Computed values

With SOGGA, we obtain for Sr3CaAu2Sb2 (P-4m2) an E_form of -0.84 eV/atom.
Calculations on Rb2KAg3Sb2 (R-3m) with DFT-HSE06 (remark: doubtful: it includes the strain energy of another functional's geometry) yield an E_form of -0.39 eV/atom.
With DFT-PBEsol, we obtain for RhAl2 (Fm-3m) an E_form of -0.64 eV/atom.
Calculations on KAgBiF5 (C2/c) with DFT-r2SCAN yield an E_form of -2.27 eV/atom.
Calculations on Mg2NbN3 (Amm2) with DFT-r2SCAN yield an E_form of -0.88 eV/atom.
With DFT-r2SCAN, we obtain for Ti2InC (R-3m) an E_form of -0.77 eV/atom.
Calculations on Y2ScNi (Imm2) with DFT-r2SCAN yield an E_form of -0.14 eV/atom.
With DFT-PBEsol, we obtain for Co3GeSi (Cmcm) an E_form of -0.27 eV/atom.